Sr2Bi2O2Se3 (space group C2/m), Bi and Sr on each other's sites, charge: 0 | r²SCAN | antisite pair formation energy (nearby sites): 0.45 eV
Cu2ZnSbS4 (space group I-42m) | r²SCAN | DOS at the Fermi level: 0.41 per eV per atom
SrSO4 (space group P21/c) | r2SCAN shifted to the HSE06 gap | lowest photon energy with direct absorption coefficient α_dir ≥ 1 μm⁻¹: 9.10 eV | computed E_onset − Eg: 1.08 eV | lowest photon energy with direct absorption coefficient α_dir ≥ 10 μm⁻¹: 9.26 eV | absorption coefficient at 589 nm from direct transitions: 0.00 per μm | theoretical maximum power conversion efficiency of a 0.5 μm thick solar cell from direct absorption: 0.0 %
C6H20Br2N2O2 (space group P-1) | r2SCAN+rVV10 | E_form: -0.41 eV atom⁻¹
Sc2Te3 (space group Fddd), Fe on Sc's site, site 16g at 0.12 0.12 0.04, in the growth that favours it most | r2SCAN+rVV10 with HSE06 band edges | defect formation energy at the valence band maximum (q = +1): 1.16 eV | defect formation energy at the valence band maximum (q = 0): 0.87 eV | defect formation energy at the valence band maximum (q = -1): 1.04 eV | defect formation energy at the valence band maximum (q = -2): 1.82 eV
cubic LaRu2(110) on top of cubic AlP(110) | r2SCAN+rVV10 | shortest interatomic distance across the interface: 2.21 angstrom | interface dipole potential: -1.47 eV
EuAu2Ge2 (space group I4/mmm) | r²SCAN | bare plasma frequency ωpl: 4.61 eV | rms band velocity at the Fermi level: 6.39 ×10⁵ m/s | product of resistivity and mean free path: 15.2 ×10⁻¹⁶ Ω m² | lowest free-carrier plasma energy: 4.25 eV | plasma frequency along the direction where it is highest: 5.26 eV | ρλ product along the best axis: 12.0 ×10⁻¹⁶ Ω m²
Ag2CrInO4 (space group C2/m) | r²SCAN (remark: not the ground state; doubtful) | harmonic average of the effective mass of holes over crystal directions: 4.431 m_0
beta-Ca3Al2N4 | r²SCAN | electron band mass: 1.20 m_0
YFe4Si (space group Cmmm), (001) surface plane, top layer Fe2Si, then YFe2 and, on the other side, top layer YFe2, then Fe2Si | r²SCAN | mean surface energy γ: 2.14 J m-2 | mean surface stress (fxx + fyy)/2 (tension positive): 1.6 N/m
Ba(AsF6)2 (barium hexafluoroarsenate) (space group P-1) | r2SCAN+rVV10 | elastic stiffness C45: 3.9 GPa | elastic stiffness C46: -2.0 GPa | elastic stiffness C56: -1.7 GPa
Ca2Sc2O5 (space group P4/mmm) | SevenNet-0 (machine-learned potential) | lowest Γ-point phonon frequency excluding acoustic modes (imaginary reported as negative): -138.1 cm-1
Ta4CrMn3 (space group P4/mmm) | r²SCAN | shear modulus: 120 GPa | elastic modulus (E): 308 GPa | lateral contraction ratio ν: 0.29 | density: 13.7 g/cm^3 | inverse volume compressibility: 240 GPa | universal anisotropy factor AU: 0.35
PtAu2Sn6 (space group P-31m) | r²SCAN | maximum ρλ over the transport axes: 16.2 ×10⁻¹⁶ Ω m²
Na3Li3ZnNi2O6 (space group P31m) | MACE-MPA-0 (machine-learned potential) | polycrystalline shear wave velocity: 3.196 km s⁻¹ | Debye temperature derived from elastic moduli: 473.3 K
1T-PtTe2(0001) on top of monoclinic CuNbO3(110) | r2SCAN+rVV10 | shortest interatomic distance across the interface: 2.74 angstrom | interface dipole potential: -0.193 eV